First-principles data

- graphite (C) [P63/mmc], sheet, 1 layer: r²SCAN+rVV10 energy of cleavage 0.4 J/m²